Calculated properties

D019 Ir3W [P63/mmc], Co(W), substituted fraction x = 1/6; DFT-PBEsol; substitution energy: 1.58 eV
In2MnO8Te [Cmmm], Pb(In), substituted fraction x = 1/4; r²SCAN+rVV10; substitution energy: 2.19 eV